Calculations on ScIn2Al2As5 in R3m with PBEsol yield a cell volume V (hexagonal axes, 60 atoms) of 1556 Å³.
Calculations on TaRhCo in P63/mmc with HSE06 yield a cell volume V of 80.94 Å³ and a number of atoms in the cell of 6.
Calculations on In₅NiY₃ in P6̄2m with r2SCAN yield a unit-cell volume of 211.2 Å³ and a number of atoms in the cell of 9.
With PBE+D3, we obtain for HLiO in Cmcm a unit cell volume (Z = 4) of 91.55 Å³.
Calculations on Ag₂AsSe₃ in Imm2 with r2SCAN yield a cell volume V (12 atoms) of 310.6 Å³.
With r2SCAN+U, we obtain for CrF₆W in P2₁/m a unit cell volume of 212.0 Å³ and a number of atoms in the cell of 16.
Calculations on Cu4GeSiO8 in I-4 with MACE-MPA-0 (machine-learned potential) yield a unit-cell volume (28 atoms) of 335.1 Å³.
Calculations on LaMo2Si2C in P4/mmm with vdW-DF3-opt2 yield a conventional cell volume (6 atoms) of 97.64 Å³.
Calculations on Be₂C₂V in P3̄m1 with r2SCAN yield a volume of the conventional unit cell (Z = 1) of 38.20 Å³.
Calculations on Au₂BrIS₂ in P1 with HSE06+D3(BJ) yield a cell volume of 151.5 Å³, a number of formula units Z of 1 and a volume per atom of 25.25 Å³.
Calculations on FeS₂Tl in C2/m with HSE06 (remark: not the ground state; doubtful: it relaxed to a cell whose proportions differ from the given one's by over 8%) yield a unit cell volume (Z = 4) of 388.2 Å³.
With WC, we obtain for BaO in P4₂/mnm a unit cell volume (Z = 4) of 208.2 Å³.
With r2SCAN, we obtain for Ir7In in Fm-3m a volume of the unit cell (32 atoms) of 471.7 Å³.
With HSE06, we obtain for Pb8Se5STe2 in F222 a cell volume V of 1941 Å³ and a number of formula units Z of 4.
With PET-MAD-S 1.6 (machine-learned potential), we obtain for Hf₇Nb₂ in P6̄m2 a conventional cell volume (Z = 1) of 190.0 Å³.
Calculations on Mo₃ReS₈ in Pmm2 with rVV10 yield a volume of the conventional unit cell (12 atoms) of 221.6 Å³ and a volume per atom of 18.47 Å³.